crystal; symmetry; method; result
Sr2Fe2W2O11; R32; r²SCAN+U; "conventional cell volume (hexagonal axes) 895.1 Å³; number of formula units Z 3"
La6Pt4Bi; Cmcm; DFT (r2SCAN); "unit cell volume (Z = 4) 1335 Å³; volume per atom 30.35 Å³"
AgCuCl2; P3m1; DFT (r2SCAN); volume of the unit cell (Z = 1) 88.72 Å³
SrIrAlSi2; I-4m2; DFT (r2SCAN); unit cell volume (Z = 2) 179.9 Å³
CaCo2S4; Fd-3m; PET-OMAD-S (machine-learned potential); "volume of the conventional unit cell 990.2 Å³; number of formula units Z 8"
NaK3S2; P-4m2; AM05; "cell volume V (6 atoms) 187.2 Å³; volume per atom 31.19 Å³"
KCuO2; C2/m; r²SCAN+U; "volume of the unit cell 117.4 Å³; number of formula units Z 2"
TiNb; Pm-3m; MS2; unit cell volume (Z = 1) 34.34 Å³
geikielite (MgTiO3); R-3; DFT (LDA); cell volume V (hexagonal axes, Z = 6) 299.9 Å³
TaPd4; I4/m; DFT (PBEsol); cell volume V (Z = 2) 149.0 Å³
Li4Rh2HgSi; R3m; PET-OMAD-S (machine-learned potential); "cell volume V (hexagonal axes) 321.8 Å³; number of formula units Z 3; volume per atom 13.41 Å³"
AlGaNAs; Pmc21; DFT (PBEsol); unit cell volume (8 atoms) 127.1 Å³